First-principles data

r²SCAN+D3(BJ) gives demicheleite-(I) (bismuth sulfide iodide) a cell volume V (Z = 4) of 373.1 Å³ and a volume per atom of 31.09 Å³.
MACE-MPA-0 (machine-learned potential) gives trigonal Fe5Mn in P-3m1 a unit-cell volume of 64.17 Å³ and a number of formula units Z of 1.
DFT (PBEsol) predicts that hexagonal Sr3ReH7 in P63/mmc has a volume of the unit cell (22 atoms) of 330.2 Å³.
r²SCAN+D4 predicts that orthorhombic IrPTe in Pmn21 has a cell volume V of 114.5 Å³, a number of formula units Z of 2 and a volume per atom of 19.08 Å³.
r2SCAN meta-GGA predicts that orthorhombic CaB2C6 in Cmmm has a volume of the unit cell (Z = 2) of 207.0 Å³.
r²SCAN+rVV10 gives monoclinic KCrP2Se3S4 in C2 a cell volume (Z = 2) of 552.0 Å³.
r2SCAN meta-GGA gives orthorhombic Pt2Au in Fmmm a cell volume (Z = 4) of 192.0 Å³ and a volume per atom of 16.00 Å³.
r2SCAN meta-GGA gives monoclinic BaCrTeO6 in C2 a unit cell volume (Z = 2) of 265.7 Å³.
r2SCAN meta-GGA predicts that cubic SrRh2 in Fd-3m has a conventional cell volume (24 atoms) of 455.3 Å³.
r²SCAN+U gives rhombohedral Li3MoF6 in R3 a cell volume V (hexagonal axes) of 314.7 Å³, a number of atoms in the cell of 30 and a volume per atom of 10.49 Å³.
PET-OMat-S (machine-learned potential) predicts that monoclinic Ca2Si2P3Br3 in Cm has a volume of the unit cell (Z = 2) of 527.1 Å³ and a volume per atom of 26.36 Å³.
r²SCAN+U gives triclinic MnMo5O12 in P-1 a conventional cell volume (Z = 2) of 408.2 Å³.
r²SCAN+U predicts that Ra2V3O9 in Cc has a cell volume V (Z = 4) of 842.8 Å³.
DFT (PBEsol) gives rhombohedral ZnAl2HfO6 in R3 a volume of the unit cell (hexagonal axes) of 291.3 Å³, a number of atoms in the cell of 30 and a volume per atom of 9.710 Å³.
r2SCAN meta-GGA predicts that CeN in Fm-3m has a unit-cell volume (Z = 4) of 131.1 Å³ and a volume per atom of 16.39 Å³.
revTPSS predicts that cubic CrAl7 in Fm-3m has a unit cell volume of 494.4 Å³ and a number of formula units Z of 4.
r2SCAN meta-GGA gives cubic RbCeRuH6 in F-43m a cell volume V of 447.1 Å³ and a number of formula units Z of 4.
MACE-MPA-0 (machine-learned potential) predicts that cubic FePdAgIn in F-43m has a unit-cell volume (Z = 4) of 269.1 Å³.
r2SCAN meta-GGA predicts that orthorhombic V2Ru3Pt3 in Pmmm has a conventional cell volume of 111.4 Å³, a number of atoms in the cell of 8 and a volume per atom of 13.92 Å³.
DFT (PBE) gives orthorhombic ordered Mg0.25Zn0.75S in Pmm2 a unit cell volume (8 atoms) of 167.1 Å³.
r2SCAN meta-GGA gives MnV5N3H in Cm a volume of the conventional unit cell of 189.6 Å³ and a number of atoms in the cell of 20.
DFT (PBEsol) predicts that monoclinic In2Ga2AlAs2Sb3 in Cm has a unit cell volume of 566.0 Å³ and a number of formula units Z of 2.
r2SCAN meta-GGA predicts that Ca15Tc(O2)16 in I4/mmm has a unit cell volume (Z = 2) of 1154 Å³.
PBE+U predicts that orthorhombic Sr4VTaO8 in Cmmm has a unit-cell volume (28 atoms) of 407.7 Å³ and a volume per atom of 14.56 Å³.